PET-MAD-S 1.6+D3(BJ) (machine-learned potential) run on FrInSe2 in R-3m finished: volume of the unit cell (hexagonal axes) = 367.7 Å³, number of atoms in the cell = 12
N12 run on CdSnPAs in I212121 finished: cell volume (16 atoms) = 421.1 Å³